[LDA] V7Ru8Ga7 in Cmmm, orthorhombic: total magnetic moment per formula unit = 0.00 μB
[r2SCAN+U+rVV10] brucite-type manganese(II) hydroxide: total magnetic moment per formula unit = 0.00 μB
[r2SCAN] ZnAlAsS in Pmm2, orthorhombic: total magnetic moment per formula unit = 0.00 μB
[HSE06] CoNi2Ga in P4/mmm: total magnetic moment per formula unit = 2.84 μB
[r2SCAN] Mg38HgS39 in P4, tetragonal: total magnetic moment per formula unit = 0.00 μB
[HSE06] aluminum selenide (Al2Se3) in Imm2, orthorhombic: total magnetic moment per formula unit = 0.00 μB
[optB86b-vdW] Hf2ReMn3 in R-3m, rhombohedral (remark: another spin order may be lower): total magnetic moment per formula unit = 2.96 μB
[r2SCAN] BeB2S4 in Pc, monoclinic: total magnetic moment per formula unit = 0.00 μB